orthorhombic VO(SO4)·5H2O
functional: r2SCAN+U+rVV10
principal EFG component V_zz at the V site: 0.99 ×10²¹ V/m²
quadrupole asymmetry parameter for vanadium: 0.13
V quadrupolar coupling constant C_Q (absolute value): 1.25 MHz
highest V NQR frequency: 0.267 MHz
principal EFG component V_zz at the S site: 1.28 ×10²¹ V/m²
quadrupole asymmetry parameter for sulfur: 0.75

CaPdPb (P-62m)
functional: DFT-r2SCAN
principal EFG component V_zz at the Ca site: 0.74 ×10²¹ V/m²
quadrupole asymmetry parameter for calcium: 0.15
Ca quadrupolar coupling constant C_Q (absolute value): 0.733 MHz
highest Ca NQR frequency: 0.157 MHz
principal EFG component V_zz at the Pb site: -27.6 ×10²¹ V/m²
quadrupole asymmetry parameter for lead: 0.35

Sc4Ir3Ag (P4/mmm)
functional: DFT-r2SCAN
principal EFG component V_zz at the Ag site: 3.41 ×10²¹ V/m²
quadrupole asymmetry parameter for silver: 0.00

PbS (Cmcm)
functional: r2SCAN+rVV10
principal EFG component V_zz at the Pb site: -24.7 ×10²¹ V/m²
quadrupole asymmetry parameter for lead: 0.12
principal EFG component V_zz at the S site: 0.63 ×10²¹ V/m²
quadrupole asymmetry parameter for sulfur: 0.87
S quadrupolar coupling constant C_Q (absolute value): 1.05 MHz
highest S NQR frequency: 0.589 MHz